DFT results

compound, space group, functional, net moment [μB per atom]
orthorhombic intermetallic Y6Cu2Ga, Immm, r2SCAN meta-GGA, 0.00